At the r²SCAN level, Cs2SnSbAs in C2/m shows a unit cell volume of 882.6 Å³, a number of formula units Z of 4 and a volume per atom of 44.13 Å³. According to PBEsol, Cs₂KWBrCl₅ in I4mm has a unit cell volume (Z = 2) of 616.0 Å³. At the PBEsol level, BaSrTe₂ in R3̄m shows a unit cell volume (hexagonal axes) of 466.3 Å³, a number of formula units Z of 3 and a volume per atom of 38.86 Å³. According to PBEsol, AgCuSb in I4/mmm has a unit cell volume (Z = 4) of 218.5 Å³ and a volume per atom of 18.21 Å³. According to LDA, AgNCO in Cmcm has a unit cell volume of 213.5 Å³, a number of formula units Z of 4 and a volume per atom of 13.35 Å³. According to r²SCAN+U, RbMn₃AlO₈ in Cm has a unit cell volume (Z = 2) of 275.1 Å³. According to PBEsol, YOs₂Ge₂ in I4/mmm has a unit cell volume of 174.3 Å³ and a number of formula units Z of 2. According to AM05, K₄TiO₄ in P1̄ has a unit cell volume of 340.3 Å³ and a number of formula units Z of 2. According to PBEsol, CaGa in Cmcm has a unit cell volume of 199.9 Å³ and a number of formula units Z of 4. At the PET-OMat-S (machine-learned potential) level, Nb₃Mo₂Ru in Cmmm shows a unit cell volume of 399.5 Å³ and a number of atoms in the cell of 24. At the PBEsol level, rock-salt PbTe shows a unit cell volume of 267.3 Å³ and a number of atoms in the cell of 8. According to r²SCAN+D3(BJ), Ti₅Sn in Cmmm has a unit cell volume (Z = 2) of 209.0 Å³ and a volume per atom of 17.41 Å³. At the PBE+U level, Cs₂RbCr₂F₉ in P6₃/mmc shows a unit cell volume of 532.0 Å³, a number of formula units Z of 2 and a volume per atom of 19.00 Å³. At the r²SCAN level, LiPd₂Al₄ in R3̄m shows a unit cell volume (hexagonal axes, 21 atoms) of 323.2 Å³ and a volume per atom of 15.39 Å³. According to r²SCAN, ZnCu₅ in P4/mmm has a unit cell volume (Z = 1) of 70.67 Å³ and a volume per atom of 11.78 Å³. At the r²SCAN level, BaCoCm₂S₅ in I4/mcm shows a unit cell volume of 815.4 Å³ and a number of atoms in the cell of 36. According to r²SCAN, CoAl3O6 in R32 has a unit cell volume (hexagonal axes, Z = 6) of 509.4 Å³. According to r²SCAN, Sc₇Sb₂Te₂ in Imm2 has a unit cell volume of 525.8 Å³, a number of atoms in the cell of 22 and a volume per atom of 23.90 Å³. At the PBEsol level, InGeP in R3m shows a unit cell volume (hexagonal axes) of 198.3 Å³, a number of formula units Z of 3 and a volume per atom of 22.03 Å³. At the MACE-MPA-0 (machine-learned potential) level, hcp Al in P63/mmc shows a unit cell volume (2 atoms) of 32.92 Å³ and a volume per atom of 16.46 Å³. According to MACE-MPA-0 (machine-learned potential), NbIr₂ in I4/mmm has a unit cell volume (Z = 2) of 97.12 Å³. According to PBE+D3(BJ), WReS₄ in P3̄m1 has a unit cell volume (12 atoms) of 205.0 Å³. According to r²SCAN, ordered Ta₀.₅Nb₀.₅ in Pm3̄m has a unit cell volume (2 atoms) of 36.07 Å³ and a volume per atom of 18.03 Å³. According to r²SCAN, YScF₆ in Pmn2₁ has a unit cell volume (80 atoms) of 916.0 Å³. At the PET-OMAD-S (machine-learned potential) level, BaPtAuGe2 in I-4m2 shows a unit cell volume of 215.1 Å³ and a number of atoms in the cell of 10. According to PBEsol, KTlCl₂ in Fm3̄m has a unit cell volume (16 atoms) of 422.7 Å³ and a volume per atom of 26.42 Å³. According to r²SCAN+rVV10, BaAu₃Ni₂ in P6/mmm has a unit cell volume (6 atoms) of 112.5 Å³. At the r²SCAN level, Ti₄Fe₅Al in P4/mmm shows a unit cell volume (Z = 1) of 124.3 Å³. At the r²SCAN level, YAg₃Sc₂Se₆ in C2/m shows a unit cell volume (24 atoms) of 545.8 Å³. At the BEEF-vdW level, Pd₅In₂Cu in I4/mmm shows a unit cell volume of 265.2 Å³, a number of formula units Z of 2 and a volume per atom of 16.57 Å³. According to r²SCAN+rVV10, CuCdSi3As5 in P21 has a unit cell volume of 865.6 Å³, a number of atoms in the cell of 40 and a volume per atom of 21.64 Å³. At the PET-OMat-S (machine-learned potential) level, HgZnGaP₂ in P2/m shows a unit cell volume of 97.35 Å³ and a number of atoms in the cell of 5.